formula, symmetry, system, method, remark, result, experiment
ZnYGaSe₂STe, P1, -, r²SCAN, doubtful: it relaxed to a cell whose proportions differ from the given one's by over 8%, hole mass (harmonic mean over directions) 0.578 m_e; shear modulus (Hill average) 12.31 GPa; Young's modulus (Hill average) 32.73 GPa; Poisson's ratio (Hill average) 0.329; longitudinal speed of sound in a polycrystal 3.236 km/s, -
NiₓCa₁₋ₓNb₂O₆ (x = 0.5), Pbcn, statistically disordered mixed crystal, r2SCAN+U, -, volume 12.0 Å³ per atom, -
Ir₄SnSi₃, Pm, -, r²SCAN, -, mean interband ε2 from 800 to 2500 nm 14, -
RbPbMnBr₅, C2/c, -, r2SCAN+U+rVV10, -, "sizes of spin moments (with spin-orbit coupling, Mn) 4.43 μB", -
Zr₃Ru₄Al, R3̄m, -, r²SCAN, -, states at the Fermi level 0.38 per eV per atom, -
AuPd₂Zn, I4/mmm, -, r2SCAN+rVV10+SOC, -, volume 15.0 Å³ per atom, -
Tl(HF)2(AsF6)F2, P21/c, -, r2SCAN+rVV10 shifted to the HSE06 gap, -, refractive index at 589 nm (perpendicular to the ab plane) 1.52; refractive index at 589 nm (along b) 1.52; refractive index at 589 nm (along a) 1.55, -
RhAs, Pnma, -, r²SCAN, -, mean linear thermal expansion (100 K) 7.8 ppm/K; mean linear thermal expansion (200 K) 10.5 ppm/K; mean linear thermal expansion (300 K) 11.2 ppm/K; mean linear thermal expansion (400 K) 11.5 ppm/K; mean linear thermal expansion (500 K) 11.7 ppm/K; mean linear thermal expansion (700 K) 11.8 ppm/K, -
HfPt2Cu, Pmmn, -, BEEF-vdW, doubtful: it includes the strain energy of another functional's geometry, formation energy -0.84 eV per atom, -
Fe₂TiGe, P4/mmm, -, r²SCAN, -, reflectance (450 nm) 52 %; reflectance (550 nm) 53 %; reflectance (633 nm) 53 %; reflectance (650 nm) 53 %, -
CoRh₂Ir, I4̄m2, -, r²SCAN, -, permittivity at 633 nm (ε1) -27; permittivity at 633 nm (ε2) 47, -
Ba2CaAu3Sn4, P-4m2, "neutral Ba interstitial, 30-atom cell, from the pure elements", WC, doubtful: it includes the strain energy of another functional's geometry, formation energy 0.61 eV, -
K₂CuCl₂F₂, Cmce, -, r2SCAN + SOC, -, spin magnetisation 0.08 T, -
LuAg₂, I4/mmm, -, optB86b-vdW, -, lattice constant a 3.630 Å; lattice constant c 9.076 Å, "a = 3.628, c = 9.113 Å (MoSi2 type)"
γ′-TaCo₃ (1 1 1) surface, -, "TaCo₃-terminated, with TaCo₃ beneath", r²SCAN, -, work function 4.96 eV, -
Pb2CdUO6, P21/c, electrons, r2SCAN + SOC, "The undoped crystal's own electrons and holes change the coefficient by 10 μV/K or more up to 10¹⁸ per cm³ at 900 K, and the second set's often at heavier doping and lower temperature too. Those values hang on the gap, and on giving electrons and holes the same relaxation time. r2SCAN usually makes a gap too narrow. HSE06 gives these bands a gap of 2.98 eV; The electrons are so heavy that they may hop rather than move in bands, which the calculation assumes", highest power factor over relaxation time (300 K) 3.7 ×10¹⁰ W/(m K² s); highest power factor over relaxation time (600 K) 2.9 ×10¹⁰ W/(m K² s); highest power factor over relaxation time (900 K) 2.2 ×10¹⁰ W/(m K² s), -